crystal	space group	theory	remark	result
ZrSi2N4	P21/m	PET-MAD-S 1.6+D3(BJ) (machine-learned potential)	-	unit cell volume 172.9 Å³; number of formula units Z 2
cubic perovskite BaMoO₃	Pm3̄m	HISS	-	volume of the conventional unit cell (5 atoms) 64.13 Å³
K2NaSb	F-43m	PBEsol	-	unit-cell volume (16 atoms) 519.9 Å³; volume per atom 32.49 Å³
Sr3Bi4I2	I4/mmm	r²SCAN+rVV10	-	volume of the unit cell (18 atoms) 648.7 Å³; volume per atom 36.04 Å³
ZrSnO4	P21/c	PBEsol	doubtful: two programs disagree under PBEsol	cell volume 150.1 Å³; number of formula units Z 2
GeSiH2Cl6	Pmn21	PBE0	-	volume of the unit cell 667.4 Å³; number of atoms in the cell 20
Al₃O₆V	R3̄	PBEsol	-	unit-cell volume (hexagonal axes, Z = 6) 533.7 Å³
GdO₄V₂	I4₁/amd	r²SCAN+rVV10	-	volume of the unit cell (28 atoms) 316.7 Å³; volume per atom 11.31 Å³
AlIn₂Mg₃P₃SSe₂	Pmn2₁	r2SCAN	-	conventional cell volume (Z = 2) 587.3 Å³
FKO₅RbSeV	P2₁/c	r2SCAN	-	cell volume 748.4 Å³; number of atoms in the cell 40
HfSiTa	P6̄2m	optPBE-vdW	-	unit cell volume (Z = 3) 160.5 Å³
GePb	F4̄3m	PBE	-	conventional cell volume 267.6 Å³; number of formula units Z 4
GeMgSr	Pnma	N12	-	cell volume 299.0 Å³; number of formula units Z 4
AgGa₂LaMg	I4̄m2	optB88-vdW	-	unit cell volume 220.7 Å³; number of formula units Z 2; volume per atom 22.07 Å³
Cs2AlGaS4	C2	PET-OMat-S (machine-learned potential)	-	unit cell volume 524.6 Å³; number of formula units Z 2
SbZr₅	Cmmm	r2SCAN	-	conventional cell volume 271.8 Å³; number of atoms in the cell 12
Ag₅Mg₃	Cmmm	r2SCAN	-	cell volume V 284.0 Å³; number of atoms in the cell 16
In₂SSe₂	I4₁md	r²SCAN+rVV10	-	conventional cell volume (20 atoms) 658.2 Å³
Al₂Ga₂S₃Se₃	Cm	PBEsol	-	unit-cell volume 407.1 Å³; number of formula units Z 2
AuIn₂Ni₂	P4/mbm	PBEsol	-	unit cell volume 157.1 Å³; number of formula units Z 2
SiTiZr	I4/mmm	r²SCAN+SOC	-	unit cell volume 210.7 Å³; number of atoms in the cell 12
Ti5Al	Cmmm	PBEsol	-	conventional cell volume (12 atoms) 196.1 Å³
Al₅Sn	C2/m	SevenNet-0 (machine-learned potential)	doubtful: it relaxed to a cell whose proportions differ from the given one's by over 8%	unit cell volume 223.3 Å³; number of atoms in the cell 12; volume per atom 18.61 Å³
B₃LiN₆Sr₄	Im3̄m	PET-OMAD-S (machine-learned potential)	-	unit cell volume 402.6 Å³; number of formula units Z 2